Calculated properties

At the r2SCAN+rVV10 level, SnSc2Se4 (space group Fd-3m) shows a shear modulus G of 4.3 GPa, a Young's modulus E of 12.6 GPa, a Poisson coefficient of 0.46, a ρ of 4.57 g/cm^3, a modulus of hydrostatic compression of 55.3 GPa and a universal anisotropy factor AU of 0.00.
According to r2SCAN+U, Ga2Mo3O12 (space group Ia-3d) has a shear modulus G of 32 GPa and a Young's modulus E of 83 GPa.
According to r2SCAN+rVV10, InHg2AgS4 (space group I-42m) has a shear modulus G of 13.0 GPa, a Young's modulus E of 36.4 GPa, a Poisson coefficient of 0.40, a ρ of 6.27 g/cm^3, a modulus of hydrostatic compression of 62.3 GPa and a universal anisotropy factor AU of 1.5.
At the r²SCAN level, Sr6ScAlB6O18 (space group R-3) shows a shear modulus G of 55.0 GPa, a Young's modulus E of 139 GPa, a Poisson coefficient of 0.27, a ρ of 4.19 g/cm^3, a modulus of hydrostatic compression of 97.4 GPa and a universal anisotropy factor AU of 0.32.
At the r²SCAN level, IrRhSrB2 (space group I-4m2) shows a shear modulus G of 70.8 GPa, a Young's modulus E of 174 GPa, a Poisson coefficient of 0.23, a ρ of 8.30 g/cm^3, a modulus of hydrostatic compression of 93.2 GPa and a universal anisotropy factor AU of 2.3.
According to r2SCAN+rVV10, C3H4AgN3 (space group Pna2_1) has a shear modulus G of 9.8 GPa, a Young's modulus E of 26.7 GPa, a Poisson coefficient of 0.36, a ρ of 2.94 g/cm^3, a modulus of hydrostatic compression of 24.1 GPa and a universal anisotropy factor AU of 2.5.
According to PBEsol, CoV2Se4 (space group C2/m) has a shear modulus G of 68 GPa and a Young's modulus E of 171 GPa.
According to r²SCAN, SrRh2Se4O12 (space group P2/m) has a shear modulus G of 34.7 GPa, a Young's modulus E of 88.3 GPa, a Poisson coefficient of 0.27, a ρ of 5.01 g/cm^3, a modulus of hydrostatic compression of 60.4 GPa and a universal anisotropy factor AU of 0.81.
At the r2SCAN+rVV10 level, Sc6As2S (space group C2/m) shows a shear modulus G of 54 GPa and a Young's modulus E of 133 GPa.
At the r2SCAN+rVV10 level, HgBe3I6 (space group R-3) shows a shear modulus G of 5 GPa and a Young's modulus E of 13 GPa.
According to r2SCAN+U, ZrMnF6 (space group R-3) has a shear modulus G of 15.3 GPa, a Young's modulus E of 26.9 GPa, a Poisson coefficient of -0.12, a ρ of 3.28 g/cm^3, a modulus of hydrostatic compression of 4.0 GPa and a universal anisotropy factor AU of 6.5. As measured, it has a density of 3.18 g/cm³ (hexagonal, LiSbF6 type, X-ray density).
At the r²SCAN level, VTa2Si2 (space group P4/mbm) shows a shear modulus G of 135 GPa, a Young's modulus E of 334 GPa, a Poisson coefficient of 0.24, a ρ of 10.5 g/cm^3, a modulus of hydrostatic compression of 212 GPa and a universal anisotropy factor AU of 0.31.
At the r²SCAN level, Rh6PrGe4 (space group P-6m2) shows a shear modulus G of 84.1 GPa, a Young's modulus E of 220 GPa, a Poisson coefficient of 0.31, a ρ of 10.1 g/cm^3, a modulus of hydrostatic compression of 192 GPa and a universal anisotropy factor AU of 0.12.
According to r²SCAN, AlIn4Mg3Sr2 (space group P-4m2) has a shear modulus G of 22.7 GPa, a Young's modulus E of 57.5 GPa, a Poisson coefficient of 0.27, a ρ of 4.51 g/cm^3, a modulus of hydrostatic compression of 40.7 GPa and a universal anisotropy factor AU of 0.11.
According to r²SCAN, In6IrMg2Sc2 (space group P4/mmm) has a shear modulus G of 42.9 GPa, a Young's modulus E of 108 GPa, a Poisson coefficient of 0.26, a ρ of 7.08 g/cm^3, a modulus of hydrostatic compression of 73.9 GPa and a universal anisotropy factor AU of 0.18.
According to r²SCAN, Sn2CdBeP4 (space group I-4) has a shear modulus G of 41.1 GPa, a Young's modulus E of 104 GPa, a Poisson coefficient of 0.26, a ρ of 4.44 g/cm^3, a modulus of hydrostatic compression of 71.6 GPa and a universal anisotropy factor AU of 0.49.